First-principles data

We ran r2SCAN on Sc₂Ir₃Al in Cmmm, orthorhombic and found that its energy above the convex hull is 29 meV per atom, its cohesive energy (E_coh) is 6.58 eV atom⁻¹, its Fermi-level density of states is 0.08 per eV per atom, its γ_bare is 1.20 mJ/(mol K²), its density is 12.41 g/cc and its ΔH_f (incl. SOC) is -1.051 eV atom⁻¹. When La₂GaGe₃ in Pmm2, orthorhombic is calculated with r2SCAN, the energy above the convex hull is 56 meV per atom, the cohesive energy (E_coh) is 4.48 eV atom⁻¹, the Fermi-level density of states is 0.51 per eV per atom, the γ_bare is 7.14 mJ/(mol K²) and the density is 6.57 g/cc. We ran r2SCAN on Nb2V3B6 in Cmmm and found that its energy above the convex hull is 67 meV per atom, its cohesive energy (E_coh) is 6.63 eV atom⁻¹, its Fermi-level density of states is 0.33 per eV per atom, its γ_bare is 8.7 mJ/(mol K²) and its density is 6.35 g/cc. When TiNb₂C₃ in C2/m, monoclinic is calculated with r2SCAN, the energy above the convex hull is 0.0 meV per atom, the cohesive energy (E_coh) is 7.51 eV atom⁻¹, the Fermi-level density of states is 0.31 per eV per atom, the γ_bare is 4.38 mJ/(mol K²) and the density is 6.85 g/cc. When C14 YMg₂ is calculated with r2SCAN, the energy above the convex hull is 0.0 meV per atom, the cohesive energy (E_coh) is 2.62 eV atom⁻¹, the Fermi-level density of states is 0.90 per eV per atom, the γ_bare is 6.39 mJ/(mol K²) and the density is 2.92 g/cc. We ran r2SCAN on Y₄PtIn₃ in P4/mmm, tetragonal and found that its energy above the convex hull is 54 meV per atom, its cohesive energy (E_coh) is 4.45 eV atom⁻¹, its Fermi-level density of states is 0.52 per eV per atom, its γ_bare is 9.84 mJ/(mol K²), its density is 7.37 g/cc and its ΔH_f (incl. SOC) is -0.777 eV atom⁻¹. When LiCuPuS₃ in P2₁/m, monoclinic is calculated with r2SCAN, the energy above the convex hull is 28 meV per atom, the cohesive energy (E_coh) is 4.28 eV atom⁻¹, the Fermi-level density of states is 0.35 per eV per atom, the γ_bare is 4.98 mJ/(mol K²), the density is 6.00 g/cc and the ΔH_f (incl. SOC) is -1.346 eV atom⁻¹. We ran r2SCAN on Au₂PdAl in P4/mmm, tetragonal and found that its energy above the convex hull is 76 meV per atom, its cohesive energy (E_coh) is 4.03 eV atom⁻¹, its Fermi-level density of states is 0.47 per eV per atom, its γ_bare is 4.40 mJ/(mol K²), its density is 13.76 g/cc and its ΔH_f (incl. SOC) is -0.407 eV atom⁻¹. When TiCoIn in Cmcm, orthorhombic is calculated with r2SCAN, the energy above the convex hull is 140 meV per atom, the cohesive energy (E_coh) is 4.11 eV atom⁻¹, the Fermi-level density of states is 0.38 per eV per atom, the γ_bare is 2.64 mJ/(mol K²) and the density is 7.26 g/cc. When Y₂PtAu₃Al₄ in P4̄m2, tetragonal is calculated with r2SCAN, the energy above the convex hull is 31 meV per atom, the cohesive energy (E_coh) is 4.73 eV atom⁻¹, the Fermi-level density of states is 0.42 per eV per atom, the γ_bare is 9.9 mJ/(mol K²), the density is 9.29 g/cc and the ΔH_f (incl. SOC) is -0.902 eV atom⁻¹. We ran r2SCAN on LaMgZn₁₀ in Pmmm, orthorhombic and found that its energy above the convex hull is 71 meV per atom, its cohesive energy (E_coh) is 1.89 eV atom⁻¹, its Fermi-level density of states is 0.26 per eV per atom, its γ_bare is 7.3 mJ/(mol K²) and its density is 6.67 g/cc. We ran r2SCAN on Dy4FeGa12 in Im-3m and found that its energy above the convex hull is 5 meV per atom, its Fermi-level density of states is 0.25 per eV per atom, its γ_bare is 10.0 mJ/(mol K²), its density is 8.27 g/cc and its non-4f contribution to the total magnetic moment is 1.89 μB per formula unit. When CaPdCuP2 in I-4m2 is calculated with r2SCAN, the energy above the convex hull is 5 meV per atom, the cohesive energy (E_coh) is 4.17 eV atom⁻¹, the Fermi-level density of states is 0.20 per eV per atom, the γ_bare is 2.40 mJ/(mol K²) and the density is 5.63 g/cc. When Rb2Au3 in Immm is calculated with r2SCAN, the energy above the convex hull is 0.0 meV per atom, the cohesive energy (E_coh) is 2.69 eV atom⁻¹, the Fermi-level density of states is 0.19 per eV per atom, the γ_bare is 2.30 mJ/(mol K²), the density is 8.68 g/cc and the ΔH_f (incl. SOC) is -0.322 eV atom⁻¹. When Ca₁₂Zn₅In in Immm, orthorhombic is calculated with r2SCAN, the energy above the convex hull is 14 meV per atom, the cohesive energy (E_coh) is 2.14 eV atom⁻¹, the Fermi-level density of states is 0.67 per eV per atom, the γ_bare is 28.4 mJ/(mol K²) and the density is 2.74 g/cc. When Ca₂Al₃Ge in Pmm2, orthorhombic is calculated with r2SCAN, the energy above the convex hull is 73 meV per atom, the cohesive energy (E_coh) is 3.53 eV atom⁻¹, the Fermi-level density of states is 0.38 per eV per atom, the γ_bare is 5.40 mJ/(mol K²) and the density is 2.69 g/cc. We ran r2SCAN on Ba₂MgZn₄In₃ in P4̄m2, tetragonal and found that its energy above the convex hull is 68 meV per atom, its cohesive energy (E_coh) is 2.23 eV atom⁻¹, its Fermi-level density of states is 0.49 per eV per atom, its γ_bare is 11.5 mJ/(mol K²) and its density is 5.88 g/cc. When Nb₄Ru₄Ir in I4/mmm, tetragonal is calculated with r2SCAN, the energy above the convex hull is 78 meV per atom, the cohesive energy (E_coh) is 6.74 eV atom⁻¹, the Fermi-level density of states is 0.61 per eV per atom, the γ_bare is 12.87 mJ/(mol K²), the density is 11.43 g/cc and the ΔH_f (incl. SOC) is -0.296 eV atom⁻¹. When Ta₂Nb₁₀RhAu₃ in Pmmm, orthorhombic is calculated with r2SCAN, the energy above the convex hull is 17 meV per atom, the cohesive energy (E_coh) is 6.17 eV atom⁻¹, the Fermi-level density of states is 1.33 per eV per atom, the γ_bare is 50.1 mJ/(mol K²), the density is 11.73 g/cc and the ΔH_f (incl. SOC) is -0.201 eV atom⁻¹. We ran r2SCAN on Y₂AlSn₂ in Immm, orthorhombic and found that its energy above the convex hull is 63 meV per atom, its cohesive energy (E_coh) is 4.32 eV atom⁻¹, its Fermi-level density of states is 0.49 per eV per atom, its γ_bare is 5.80 mJ/(mol K²), its density is 5.78 g/cc and its ΔH_f (incl. SOC) is -0.646 eV atom⁻¹. We ran r2SCAN on LaPdAuIn₂ in P4/nmm, tetragonal and found that its energy above the convex hull is 38 meV per atom, its cohesive energy (E_coh) is 3.97 eV atom⁻¹, its Fermi-level density of states is 0.59 per eV per atom, its γ_bare is 7.00 mJ/(mol K²), its density is 9.46 g/cc and its ΔH_f (incl. SOC) is -0.730 eV atom⁻¹. We ran r2SCAN on Mn₇P₄ in P6̄m2, hexagonal and found that its energy above the convex hull is 25 meV per atom, its cohesive energy (E_coh) is 3.82 eV atom⁻¹, its Fermi-level density of states is 0.51 per eV per atom, its γ_bare is 13.2 mJ/(mol K²) and its density is 6.11 g/cc. When Ca₂Fe₂O₇ in Fd3̄m, cubic is calculated with r2SCAN+U, the energy above the convex hull is 145 meV per atom, the Fermi-level density of states is 0.13 per eV per atom, the γ_bare is 3.4 mJ/(mol K²) and the density is 4.13 g/cc. We ran r2SCAN on La₂GaAl in P4/mmm, tetragonal and found that its energy above the convex hull is 78 meV per atom, its cohesive energy (E_coh) is 4.07 eV atom⁻¹, its Fermi-level density of states is 0.34 per eV per atom, its γ_bare is 3.24 mJ/(mol K²) and its density is 5.70 g/cc. When Ag₆InSn in P6̄m2, hexagonal is calculated with r2SCAN, the energy above the convex hull is 18 meV per atom, the cohesive energy (E_coh) is 2.87 eV atom⁻¹, the Fermi-level density of states is 0.28 per eV per atom, the γ_bare is 5.28 mJ/(mol K²), the density is 9.83 g/cc and the ΔH_f (incl. SOC) is -0.012 eV atom⁻¹. When Ba₂Rh₃IrO₁₂ in R3m, rhombohedral is calculated with r2SCAN, the energy above the convex hull is 94 meV per atom, the cohesive energy (E_coh) is 4.73 eV atom⁻¹, the Fermi-level density of states is 0.43 per eV per atom, the γ_bare is 18.2 mJ/(mol K²), the density is 6.43 g/cc and the ΔH_f (incl. SOC) is -1.318 eV atom⁻¹. We ran r2SCAN on La2ScZn3Ga4 in P-4m2 and found that its energy above the convex hull is 75 meV per atom, its cohesive energy (E_coh) is 3.34 eV atom⁻¹, its Fermi-level density of states is 0.32 per eV per atom, its γ_bare is 7.6 mJ/(mol K²) and its density is 6.41 g/cc. We ran r2SCAN on Y₂CoSn₆ in Cmmm, orthorhombic and found that its energy above the convex hull is 15 meV per atom, its cohesive energy (E_coh) is 4.03 eV atom⁻¹, its Fermi-level density of states is 0.40 per eV per atom, its γ_bare is 8.37 mJ/(mol K²), its density is 7.25 g/cc and its ΔH_f (incl. SOC) is -0.412 eV atom⁻¹. We ran r2SCAN on Nd2Co12P7 in P-6 and found that its energy above the convex hull is 0.0 meV per atom, its Fermi-level density of states is 0.38 per eV per atom, its γ_bare is 18.7 mJ/(mol K²), its density is 7.83 g/cc and its non-4f contribution to the total magnetic moment is 9.36 μB per formula unit. When NbPd9Sn2 in P4/mmm is calculated with r2SCAN, the energy above the convex hull is 7 meV per atom, the cohesive energy (E_coh) is 4.63 eV atom⁻¹, the Fermi-level density of states is 0.32 per eV per atom, the γ_bare is 9.1 mJ/(mol K²), the density is 11.3 g/cc and the ΔH_f (incl. SOC) is -0.470 eV atom⁻¹. When TlGeVTe₃ in P2₁/m, monoclinic is calculated with r2SCAN+rVV10, the energy above the convex hull is 59 meV per atom, the cohesive energy (E_coh) is 3.47 eV atom⁻¹, the Fermi-level density of states is 0.11 per eV per atom, the γ_bare is 1.62 mJ/(mol K²), the density is 6.71 g/cc and the ΔH_f (incl. SOC) is -0.299 eV atom⁻¹. We ran r2SCAN on Ba₅PdAu in C2/c, monoclinic and found that its energy above the convex hull is 81 meV per atom, its cohesive energy (E_coh) is 2.89 eV atom⁻¹, its Fermi-level density of states is 0.53 per eV per atom, its γ_bare is 8.75 mJ/(mol K²), its density is 4.64 g/cc and its ΔH_f (incl. SOC) is -0.359 eV atom⁻¹.